Simulation summary

AlBN2 (No. 160), uniaxial strain ∥ [0001]: +1% by PBE0@PBE -> calculated energy gap 5.04 eV
PbSi3C3Sn (No. 160), 2D slab, 2-layer-thick film by optB88-vdW -> cleaving energy 0.49 J/m^2